First-principles data

CoV2S4 (space group C2/m) by DFT-HSE06 → electron effective mass 1.30 m_e
Sr3FeRhO6 (space group R-3c) by r2SCAN+U → electron effective mass 21.00 m_e
Na2BaMnF6 (space group R3) by r2SCAN+U → electron effective mass 0.56 m_e
FrAuSe (space group Cmcm) by MS1 → electron effective mass 0.25 m_e
KNaPa2O6 (space group R3) by DFT-r2SCAN → electron effective mass 11.00 m_e
Rb2VSeS2 (space group C2/m) by r2SCAN+rVV10 → electron effective mass 2.70 m_e
Ba2VCl6 (space group P21/c) by r2SCAN+U+rVV10 → electron effective mass 15.00 m_e